First-principles data

With r2SCAN+rVV10, we obtain for PrOBr (space group P4/nmm) a specific heat at constant volume at 298 K of 0.280 J/(g K).
Calculations on triclinic Ca2AgF6 (space group P-1) with r²SCAN yield a specific heat at constant volume at 298 K of 0.654 J/(g K).
Calculations on triclinic Sr3Si2B6O16 (space group P-1) with r²SCAN yield a specific heat at constant volume at 298 K of 0.604 J/(g K).
With r2SCAN+rVV10, we obtain for ZrNI (space group R-3m) a specific heat at constant volume at 298 K of 0.270 J/(g K).
With r2SCAN+U, we obtain for rhombohedral MgNiCo3O8 (space group R-3m) a specific heat at constant volume at 298 K of 0.595 J/(g K).
Calculations on monoclinic SrAg2GeSe2S2 (space group C2) with r²SCAN yield a specific heat at constant volume at 298 K of 0.315 J/(g K).
With r²SCAN, we obtain for triclinic MgNb4O10 (space group P1) a specific heat at constant volume at 298 K of 0.503 J/(g K).
Calculations on rhombohedral RbBe2(BO3)F2 (space group R-3c) with r²SCAN yield a specific heat at constant volume at 298 K of 0.697 J/(g K).
Calculations on stibivanite-2M (VSb2O5) with r2SCAN+U yield a specific heat at constant volume at 298 K of 0.408 J/(g K).
With r²SCAN, we obtain for trigonal MgZn2N2 (space group P-3m1) a specific heat at constant volume at 298 K of 0.558 J/(g K).
Calculations on trigonal Ba2SrTe3 (space group P-3m1) with r2SCAN+rVV10 yield a specific heat at constant volume at 298 K of 0.198 J/(g K).
Calculations on orthorhombic Ca2SiSe4 (space group Ama2) with r2SCAN+rVV10 yield a specific heat at constant volume at 298 K of 0.381 J/(g K).
Calculations on triclinic Ba2NiTe4O10Cl2 (space group P-1) with r2SCAN+U yield a specific heat at constant volume at 298 K of 0.361 J/(g K).
With r²SCAN, we obtain for calcite-type GaBO3 (space group R-3c) a specific heat at constant volume at 298 K of 0.584 J/(g K).
Calculations on orthorhombic BaY2S4 (space group Cmcm) with r2SCAN+rVV10 yield a specific heat at constant volume at 298 K of 0.366 J/(g K).
With r²SCAN, we obtain for rhombohedral TlCd(NO2)3 (space group R3) a specific heat at constant volume at 298 K of 0.433 J/(g K).